First-principles data

## US₂O₉ in P1̄
r²SCAN results
electron density of states mass: 31 m_e
effective density of conduction states at 300 K: 4.3e+21 per cm³
distance to the next conduction band: 0.00 eV
hole mass: 8.7 m_e
hole density of states mass: 6.6 m_e
effective density of valence states at 300 K: 4.3e+20 per cm³

## LaNb₃O₉ in C2
r²SCAN results
calculated band gap: 2.60 eV
measured: LaNb3O9 (perovskite): band gap 3.22 eV

## cubic double perovskite strontium gallium tantalate
r²SCAN results
nearest neighbours (Ga–O): 1.97 Å
nearest neighbours (Ta–O): 1.97 Å
nearest neighbours (Sr–O): 2.79 Å

## InAsO4 in Cmcm
GGA-PBEsol results
calculated smallest direct gap: 1.754 eV

## CoMnV₄O₁₂ in P1, at 300 K
r²SCAN+U results
lattice thermal conductivity: 2.4 W/(m K)
isotopically pure lattice thermal conductivity: 2.4 W/(m K)
lattice thermal conductivity in 100 nm grains: 2.1 W/(m K)
lattice thermal diffusivity: 1.1 mm²/s
isochoric heat capacity: 2.23 MJ/(m³ K)
heat capacity weighted anharmonic linewidth percent of frequency: 3.5

## CaAl2O4 in P63
r²SCAN results
energy above hull: 20 meV/atom
cohesive energy: 6.25 eV/atom
density: 2.94 g/cm³
measured: CaAl2O4 (P21/c): density 2.98 g/cm³

## CuNb₂BSe₂ in P3m1, spin-orbit: if heavy
r²SCAN with the coupling to phonons results
Sommerfeld coefficient γ in r2SCAN, with any correction for spin-orbit coupling: 2.89 mJ/(mol K²)

## Hg₂As₃Br in C2/c, Al dopant on a Hg site (Al_Hg), 1 in 12
r²SCAN results
substitution energy: -0.28 eV